{"formula": "Li2Si", "sg": "R-3m", "xc": "DFT (PBEsol)", "volume of the conventional unit cell (hexagonal axes) [Å³]": 299.5, "number of atoms in the cell": 18}